Simulation summary

compound  space group  method  result
intermetallic YZrCu2  P4/mmm, no. 123  DFT (r2SCAN)  product of resistivity and electron mean free path along the least favourable axis 26.6 ×10⁻¹⁶ Ω m²
Ti12PtAl3  P4/mmm  DFT (r2SCAN)  product of resistivity and electron mean free path along the least favourable axis 31.3 ×10⁻¹⁶ Ω m²
intermetallic Ba4IrAu  I4/mcm, no. 140  DFT (r2SCAN)  product of resistivity and electron mean free path along the least favourable axis 39.7 ×10⁻¹⁶ Ω m²
La2Co3  Fdd2  DFT (r2SCAN)  product of resistivity and electron mean free path along the least favourable axis 53.2 ×10⁻¹⁶ Ω m²; current spin polarization 91 %
intermetallic SrY2Ag  P4mm, no. 99  DFT (r2SCAN)  product of resistivity and electron mean free path along the least favourable axis 128 ×10⁻¹⁶ Ω m²; current spin polarization -25 %
Ti6NiP2  P-62m  DFT (r2SCAN)  product of resistivity and electron mean free path along the least favourable axis 31.2 ×10⁻¹⁶ Ω m²
RbRa4O5  C2/m  DFT (r2SCAN)  product of resistivity and electron mean free path along the least favourable axis 326 ×10⁻¹⁶ Ω m²; current spin polarization -100 %
intermetallic ScNb5  Cmmm, no. 65  DFT (r2SCAN)  product of resistivity and electron mean free path along the least favourable axis 9.86 ×10⁻¹⁶ Ω m²
Hf2BSe  R-3m  DFT (r2SCAN)  product of resistivity and electron mean free path along the least favourable axis 93.7 ×10⁻¹⁶ Ω m²
Sr3Co2O7  I4/mmm  r²SCAN+U  product of resistivity and electron mean free path along the least favourable axis 591 ×10⁻¹⁶ Ω m²; current spin polarization 100 %
Sr3Ag3Au  C2/m  DFT (r2SCAN)  product of resistivity and electron mean free path along the least favourable axis 29.3 ×10⁻¹⁶ Ω m²
lanthanum ruthenium boride La2RuB10  Pbam, no. 55  DFT (r2SCAN)  product of resistivity and electron mean free path along the least favourable axis 58.6 ×10⁻¹⁶ Ω m²